1. cubic perovskite CsHgF₃ (Pm-3m): optB88-vdW unit-cell volume (Z = 1) 100.2 Å³, volume per atom 20.04 Å³
2. vanadium pentasulfide (P2₁/m): rev-vdW-DF2 unit-cell volume 279.1 Å³, number of atoms in the cell 14, volume per atom 19.93 Å³
3. ZnBAsO₅ (P3₁21): hybrid DFT (HSE06) volume of the conventional unit cell 248.2 Å³, number of atoms in the cell 24, volume per atom 10.34 Å³
4. MgGeAs2 (Pna21): DFT (PBEsol) conventional cell volume 397.1 Å³, number of formula units Z 4
5. paraelectric cesium dihydrogen phosphate: DFT (PBEsol) volume of the conventional unit cell 224.4 Å³, number of formula units Z 2, volume per atom 14.02 Å³
6. RbIr₂P₂ (I4/mmm): r2SCAN+rVV10 unit-cell volume 208.1 Å³, number of atoms in the cell 10
7. Rb3RhF6 (Fm-3m): r2SCAN+rVV10 unit cell volume 743.6 Å³, number of formula units Z 4
8. HfZr3Se7S (C2): DFT-LDA cell volume 580.6 Å³, number of formula units Z 2
9. LaGaSe₂ (P2₁): AM05 unit cell volume 192.7 Å³, number of formula units Z 2
10. ordered Sr₀.₅Ca₀.₅AgGa (P-3m1): MACE-MPA-0 (machine-learned potential) unit-cell volume (6 atoms) 147.6 Å³
11. Na2SICl3Br2 (Fmm2): DFT (r2SCAN) volume of the conventional unit cell (Z = 4) 1087 Å³, volume per atom 30.20 Å³
12. Pd3Be5 (P4/mmm): DFT (r2SCAN) unit cell volume (8 atoms) 83.76 Å³
13. Ta₃CAs (Cmcm): DFT (r2SCAN) conventional cell volume (20 atoms) 293.2 Å³
14. SrPdO₂ (P4/mmm): MACE-MPA-0 (machine-learned potential) volume of the unit cell (Z = 1) 58.66 Å³
15. CuMg₉O₁₀ (C2/m): r2SCAN+U unit cell volume 372.4 Å³, number of atoms in the cell 40, volume per atom 9.310 Å³
16. cubic zirconium nitride: DFT (PBE) cell volume 97.54 Å³, number of atoms in the cell 8, volume per atom 12.19 Å³